Simulation summary

CoHfRhZr in F-43m
functional: r²SCAN
shear modulus of elasticity: 62.3 GPa
E: 165 GPa
Poisson ratio: 0.33
density: 10.6 g/cc
bulk modulus: 160 GPa
universal anisotropy index (5G_V/G_R + K_V/K_R − 6): 0.00

AgAuS2 in C2/m
functional: r2SCAN+rVV10
shear modulus of elasticity: 15.3 GPa
E: 41.6 GPa
Poisson ratio: 0.35
density: 7.65 g/cc
bulk modulus: 40.4 GPa
universal anisotropy index (5G_V/G_R + K_V/K_R − 6): 6.0

GaGePt4Sc2 in Amm2
functional: r²SCAN
shear modulus of elasticity: 62.1 GPa
E: 166 GPa
Poisson ratio: 0.33
density: 12.7 g/cc
bulk modulus: 164 GPa
universal anisotropy index (5G_V/G_R + K_V/K_R − 6): 1.1

Hf4TaC5 in I4/m
functional: r²SCAN
shear modulus of elasticity: 212 GPa
E: 502 GPa
Poisson ratio: 0.19
density: 13 g/cc
bulk modulus: 265 GPa
universal anisotropy index (5G_V/G_R + K_V/K_R − 6): 0.01

NaS2Tb in R-3m
functional: r²SCAN
shear modulus of elasticity: 33.2 GPa
E: 81.3 GPa
Poisson ratio: 0.22
density: 4.47 g/cc
bulk modulus: 47.8 GPa
universal anisotropy index (5G_V/G_R + K_V/K_R − 6): 0.40

LaSi2Sr in Amm2
functional: r²SCAN
shear modulus of elasticity: 38.4 GPa
E: 93.9 GPa
Poisson ratio: 0.22
density: 4.41 g/cc
bulk modulus: 56.1 GPa
universal anisotropy index (5G_V/G_R + K_V/K_R − 6): 0.33

CrMn3O24P6 in R3
functional: r2SCAN+U
shear modulus of elasticity: 54.5 GPa
E: 132 GPa
Poisson ratio: 0.21
density: 3.24 g/cc
bulk modulus: 74.9 GPa
universal anisotropy index (5G_V/G_R + K_V/K_R − 6): 0.37

O2SY2 in P63/mmc
functional: r²SCAN
shear modulus of elasticity: 66.6 GPa
E: 170 GPa
Poisson ratio: 0.28
density: 4.86 g/cc
bulk modulus: 127 GPa
universal anisotropy index (5G_V/G_R + K_V/K_R − 6): 0.08
measured: O2SY2 (P-3m1): density = 4.9 g/cm³ (Tb-activated phosphor)

Nb2Pt3S8 in Pbam
functional: r²SCAN
shear modulus of elasticity: 25.4 GPa
E: 61.1 GPa
Poisson ratio: 0.20
density: 6.36 g/cc
bulk modulus: 29.3 GPa
universal anisotropy index (5G_V/G_R + K_V/K_R − 6): 2.0

Ru2PtAl3 in P4/mmm
functional: r²SCAN
shear modulus of elasticity: 109 GPa
E: 279 GPa
Poisson ratio: 0.29
density: 9.77 g/cc
bulk modulus: 217 GPa
universal anisotropy index (5G_V/G_R + K_V/K_R − 6): 0.16

MgPd2Tb2 in P4/mbm
functional: r²SCAN
shear modulus of elasticity: 27.1 GPa
E: 73.3 GPa
Poisson ratio: 0.35
density: 8.30 g/cc
bulk modulus: 81.3 GPa
universal anisotropy index (5G_V/G_R + K_V/K_R − 6): 0.53

Hf2Au in I4/mmm
functional: r²SCAN
shear modulus of elasticity: 65 GPa
E: 170 GPa

CSbSc3 in Pm-3m
functional: r²SCAN
shear modulus of elasticity: 80.3 GPa
E: 193 GPa
Poisson ratio: 0.20
density: 4.85 g/cc
bulk modulus: 107 GPa
universal anisotropy index (5G_V/G_R + K_V/K_R − 6): 0.06

Au6CaSi2 in P4/mmm
functional: r²SCAN
shear modulus of elasticity: 22.2 GPa
E: 62.6 GPa
Poisson ratio: 0.41
density: 12.8 g/cc
bulk modulus: 116 GPa
universal anisotropy index (5G_V/G_R + K_V/K_R − 6): 3.8

Ir3Ni2Y in P6/mmm
functional: r²SCAN
shear modulus of elasticity: 100 GPa
E: 262 GPa
Poisson ratio: 0.31
density: 13.9 g/cc
bulk modulus: 228 GPa
universal anisotropy index (5G_V/G_R + K_V/K_R − 6): 0.09

AgS3O10 in C2/c
functional: r²SCAN
shear modulus of elasticity: 9 GPa
E: 24 GPa